{"compound": "SnSi2CO8", "space_group": "C2", "method": "MACE-MPA-0+D3(BJ) (machine-learned potential)", "unit cell volume [Å³]": 286.6, "number of formula units Z": 2, "volume per atom [Å³]": 11.94}
{"compound": "Mg5BaP4", "space_group": "P-3m1", "method": "SevenNet-0+D3(BJ) (machine-learned potential)", "unit-cell volume [Å³]": 215.4, "number of formula units Z": 1}
{"compound": "SrGa2S4", "space_group": "I422", "method": "PET-OMat-S (machine-learned potential)", "unit cell volume (14 atoms) [Å³]": 340.5, "volume per atom [Å³]": 24.32}
{"compound": "ZrSnO4", "space_group": "I-4m2", "method": "PBEsol", "cell volume (12 atoms) [Å³]": 169.3, "volume per atom [Å³]": 14.11}
{"compound": "AlInPSb", "space_group": "R3m", "method": "PBE", "cell volume (hexagonal axes, 12 atoms) [Å³]": 336.1}
{"compound": "WNb3O6", "space_group": "R3", "method": "LDA", "unit cell volume (hexagonal axes, 30 atoms) [Å³]": 327.4, "volume per atom [Å³]": 10.91}
{"compound": "Zr2CaS4", "space_group": "C2/m", "method": "r2SCAN", "unit cell volume (14 atoms) [Å³]": 308.0}
{"compound": "VBiO4", "space_group": "Cmcm", "method": "PET-MAD-S 1.6 (machine-learned potential)", "unit cell volume (Z = 4) [Å³]": 386.4, "volume per atom [Å³]": 16.10}